With r²SCAN+D4, we obtain for spinel magnesium indium oxide a volume of the unit cell of 710.4 Å³, a number of atoms in the cell of 56 and a volume per atom of 12.69 Å³.
Calculations on AlAuZr (space group Amm2) with MACE-MPA-0 (machine-learned potential) yield a volume of the conventional unit cell (6 atoms) of 111.9 Å³ and a volume per atom of 18.65 Å³.
With DFT (PBEsol), we obtain for K3La3S3Te2Se (space group Cm) a unit-cell volume of 759.7 Å³ and a number of formula units Z of 2.
With DFT (r2SCAN), we obtain for cubic Laves phase Al<sub>2</sub>Ca a volume of the conventional unit cell of 505.7 Å³, a number of atoms in the cell of 24 and a volume per atom of 21.07 Å³.
With MS1, we obtain for MgIn2P2 (space group P63/mmc) a unit cell volume (10 atoms) of 228.8 Å³ and a volume per atom of 22.88 Å³.
With rVV10, we obtain for C4H6Cl10Si4 (space group P-1) a unit cell volume of 438.3 Å³ and a number of formula units Z of 1.
Calculations on KNb<sub>2</sub>O<sub>6</sub>Sc (space group Amm2) with MACE-MPA-0 (machine-learned potential) yield a unit cell volume (20 atoms) of 269.9 Å³.
With r²SCAN+rVV10, we obtain for KNO<sub>2</sub>W (space group C2/c) a unit cell volume of 716.8 Å³, a number of formula units Z of 8 and a volume per atom of 17.92 Å³.
Calculations on Mn<sub>3</sub>O<sub>8</sub>Pb<sub>2</sub> (space group P2<sub>1</sub>3) with DFT (r2SCAN) yield a unit cell volume (52 atoms) of 692.1 Å³.
Calculations on Ag<sub>12</sub>Br<sub>15</sub>Cu<sub>4</sub>Te (space group I-43m) with DFT (r2SCAN) yield a volume of the conventional unit cell (64 atoms) of 1821 Å³.
Calculations on Ag<sub>2</sub>NiSi (space group I4/mmm) with hybrid DFT (HSE06) yield a volume of the unit cell (Z = 2) of 116.7 Å³.
With PBE+rVV10L, we obtain for NbTaW<sub>2</sub> (space group P4/mmm) a unit-cell volume of 67.54 Å³ and a number of formula units Z of 1.